{"formula": "Ti₂PdC", "sg": "R3̄m", "xc": "DFT (r2SCAN)", "(ρλ)_max (worst transport axis) [×10⁻¹⁶ Ω m²]": 19.5}
{"formula": "Cu₃GeTe₄ (102)", "sg": "I4̄2m", "xc": "r2SCAN+rVV10", "WF [eV]": 5.02}
{"formula": "Nb₂VMo₂", "sg": "R3̄m", "xc": "DFT (r2SCAN)", "interband part of Im ε(ω) at a photon energy of 0.5 eV": 144, "interband part of Im ε(ω) at a photon energy of 0.75 eV": 84, "interband part of Im ε(ω) at a photon energy of 1 eV": 46, "interband part of Im ε(ω) at a photon energy of 1.25 eV": 34, "interband part of Im ε(ω) at a photon energy of 1.5 eV": 33, "interband part of Im ε(ω) at a photon energy of 2 eV": 29}
{"formula": "Co2TaAl", "sg": "Fm-3m", "xc": "DFT (r2SCAN)", "net magnetic moment μ [μ_B/atom]": 0.50, "lab value": "saturation moment per atom = 0.375 μB (L2_1)"}